{"formula": "ordered Mg0.4Zn0.6Se", "sg": "I-4m2", "xc": "DFT-PBEsol", "cell volume V [Å³]": 476.5, "number of atoms in the cell": 20}
{"formula": "calcium beryllium carbide CaBeC", "sg": "Pnma", "xc": "DFT-r2SCAN", "cell volume V (12 atoms) [Å³]": 166.0}
{"formula": "YGa2Sb", "sg": "P4/mmm", "xc": "TM", "cell volume V [Å³]": 83.79, "number of formula units Z": 1}
{"formula": "GePb4S3Se2", "sg": "I4mm", "xc": "PET-MAD-S 1.6 (machine-learned potential)", "cell volume V [Å³]": 538.9, "number of atoms in the cell": 20, "volume per atom [Å³]": 26.94}
{"formula": "Sn2Mo2SSe7", "sg": "P3m1", "xc": "rev-vdW-DF2", "cell volume V [Å³]": 271.3, "number of formula units Z": 1}
{"formula": "InGa2AlP4", "sg": "P-4m2", "xc": "PET-OMat-S (machine-learned potential)", "cell volume V [Å³]": 177.4, "number of atoms in the cell": 8, "volume per atom [Å³]": 22.18}
{"formula": "vanadium chromium silicide VCrSi4", "sg": "Cmmm", "xc": "DFT-r2SCAN", "cell volume V (Z = 2) [Å³]": 145.2}
{"formula": "intermetallic Hf3Ir", "sg": "Pm-3n", "xc": "DFT-r2SCAN", "cell volume V (Z = 2) [Å³]": 152.2}
{"formula": "intermetallic LuPdAl", "sg": "Imma", "xc": "DFT-r2SCAN", "cell volume V [Å³]": 217.9, "number of formula units Z": 4}
{"formula": "Ba2TiSi2O8", "sg": "P4bm", "xc": "rigid-ion Morse (force field)", "cell volume V (Z = 2) [Å³]": 381.5, "volume per atom [Å³]": 14.67}
{"formula": "silver telluride Ag2Te3", "sg": "Immm", "xc": "PET-OMAD-S (machine-learned potential)", "cell volume V (Z = 2) [Å³]": 277.0}
{"formula": "lanthanum dysprosium aluminum oxide LaDyAl2O6", "sg": "R32", "xc": "SevenNet-0 (machine-learned potential)", "cell volume V (hexagonal axes, 30 atoms) [Å³]": 323.2}